At the PET-OMAD-S (machine-learned potential) level, V3RuN (Pm-3m) shows a cell volume (Z = 1) of 57.82 Å³ and a volume per atom of 11.56 Å³.
According to PET-OMAD-S+D3(BJ) (machine-learned potential), GaAl3In2P3As3 (P1, no. 1) has a cell volume V of 270.1 Å³, a number of atoms in the cell of 12 and a volume per atom of 22.51 Å³.
According to DFT (LDA), SnCdAsSb (R3m, no. 160) has a unit-cell volume (hexagonal axes, Z = 3) of 360.0 Å³.
At the Stillinger-Weber (force field) level, Cd5Se3Te2 (R3m, no. 160) shows a unit cell volume (hexagonal axes) of 903.0 Å³ and a number of formula units Z of 3.
At the DFT-PBEsol level, Zn2MoHf2 (Cmmm, no. 65) shows a cell volume V (Z = 2) of 172.8 Å³ and a volume per atom of 17.28 Å³.
At the PBE+U level, LiK2Sb (Cmcm, no. 63) shows a unit cell volume (16 atoms) of 580.6 Å³.
According to HSEsol, HfNb2TiC4 (P2/m) has a volume of the conventional unit cell of 87.57 Å³, a number of formula units Z of 1 and a volume per atom of 10.95 Å³.
At the DFT-PBEsol level, PbCs2Se2O8 (R-3m, no. 166) shows a unit cell volume (hexagonal axes, Z = 3) of 689.5 Å³.
At the r²SCAN+rVV10 level, CrInTe2 (P-3m1, no. 164) shows a cell volume (4 atoms) of 110.0 Å³.
At the GFN1-xTB (tight binding) level, SnSi2Ge3 (Cc, no. 9) shows a volume of the unit cell (24 atoms) of 585.7 Å³.
At the DFT (r2SCAN) level, AuCaSrN (Cmcm, no. 63) shows a unit-cell volume of 346.8 Å³, a number of formula units Z of 4 and a volume per atom of 21.67 Å³.
According to r²SCAN+SOC, Cu4RhNb (F-43m, no. 216) has a unit cell volume (Z = 4) of 303.8 Å³.
According to r²SCAN+rVV10, Sn5Se5S (C2/m) has a conventional cell volume (22 atoms) of 581.9 Å³.
At the r²SCAN+rVV10 level, diaspore (AlO(OH)) (Pnma) shows a cell volume (Z = 4) of 116.8 Å³.
According to PET-MAD-S 1.6 (machine-learned potential), HgMg2SeTe2 (I-4m2, no. 119) has a conventional cell volume of 380.6 Å³ and a number of formula units Z of 2.
At the hybrid DFT (HSE06) level, TiSiGe (Pm, no. 6) shows a unit-cell volume (Z = 2) of 89.66 Å³.
At the DFT (LDA) level, Ga2InAs3 (P63mc, no. 186) shows a volume of the conventional unit cell (Z = 2) of 287.9 Å³ and a volume per atom of 23.99 Å³.
According to DFT-PBEsol, Ga6Mn (Cmcm, no. 63) has a cell volume V of 433.0 Å³ and a number of formula units Z of 4.
According to SCAN+rVV10, SnPt6Ta (P4/mmm, no. 123) has a unit-cell volume (Z = 1) of 123.9 Å³.
According to GFN1-xTB (tight binding), ordered W0.5Mo0.5SSe (Pm, no. 6) (remark: doubtful: it relaxed to a cell whose proportions differ from the given one's by over 8%) has a cell volume of 215.8 Å³ and a number of atoms in the cell of 12.
According to DFT-PBEsol, Ga2W (Cmcm, no. 63) has a cell volume of 178.8 Å³, a number of atoms in the cell of 12 and a volume per atom of 14.90 Å³.
According to PBE0, cristobalite-like BPO4 has a unit cell volume (12 atoms) of 128.4 Å³ and a volume per atom of 10.70 Å³.
At the r²SCAN+rVV10 level, Li2B2Se5 (Cmcm, no. 63) shows a cell volume V of 814.7 Å³, a number of atoms in the cell of 36 and a volume per atom of 22.63 Å³.
At the r²SCAN+rVV10 level, Sc4GeS2 (Cmcm) shows a volume of the conventional unit cell of 539.0 Å³ and a number of atoms in the cell of 28.